[r²SCAN] tetragonal Fe₃Ir₂Pd (space group P4/mmm): theoretical Eg (with SOC) = 0.00 eV
[r2SCAN+U] monoclinic Ag₂FeSbO₆ (space group P2₁/c): EFG Vzz (Ag) = -12.0 ×10²¹ V/m², asymmetry parameter η of the Ag EFG tensor = 0.26, EFG Vzz (Fe) = 4.17 ×10²¹ V/m², asymmetry parameter η of the Fe EFG tensor = 0.62, EFG Vzz (Sb) = 7.40 ×10²¹ V/m², asymmetry parameter η of the Sb EFG tensor = 0.57
[r²SCAN] monoclinic CdZnSSe (space group Pm), (010) facet, d_slab = 14.1 Å: γ_surf = 0.34 J/m^2
[r²SCAN] orthorhombic TiTa₅Mo₆ (space group Immm): wavelength of the dip in reflectivity = 500 nm, reflectivity at the dip wavelength = 48 %
[r2SCAN+D3(BJ)-ATM] orthorhombic Al₄CO₄ (space group Cmc2₁), +1% (001) biaxial strain: energy difference ΔE with respect to the unstrained lattice = 1.970 meV per atom, ⟨σ∥⟩ (tension positive) = 2.551 GPa
[r2SCAN+U+rVV10] monoclinic KCuCrCl₆ (space group C2): Néel temperature = 13 K, MFA critical temperature Tc = 53 K, Curie–Weiss θ = -24 K, magnon bandwidth = 27 meV, maximum magnon velocity = 3.3 km s⁻¹
[r²SCAN] rhombohedral ScAl₃ (space group R-3m): imaginary part of the interband dielectric function at 0.5 eV = 75, imaginary part of the interband dielectric function at 0.75 eV = 37, imaginary part of the interband dielectric function at 1 eV = 37, imaginary part of the interband dielectric function at 1.25 eV = 36, imaginary part of the interband dielectric function at 1.5 eV = 32, imaginary part of the interband dielectric function at 2 eV = 30
[r²SCAN] ScMgCo4 (space group F-43m), (110) surface, ending in half a plane of Co over ScMgCo2: atom-projected moment m of the Co atoms closest to the surface = 1.95 μB, atom-projected moment m of the Sc atoms closest to the surface = 0.41 μB
[r²SCAN] Ti2MoAu2 (space group Cmmm): R(450 nm) = 56 %, R(550 nm) = 61 %, R(633 nm) = 59 %, R(650 nm) = 58 %
[PBEsol] cubic Rb₂SBr₆ (space group Fm-3m): heat of formation = -1.00 eV/atom
[r2SCAN+U] inverse spinel NiAl₂O₄ (space group P4₁22), at a temperature of 300 K: third- to second-order force ratio F3/F2 in percent at classical thermal displacements = 13, % of heat-carrying phonon scattering from 4ph processes = 2, Wigner coherence term as a percentage of total κL = 2
[r²SCAN] trigonal TiNbP₂ (space group P-3m1): DOS at EF = 0.64 per eV per atom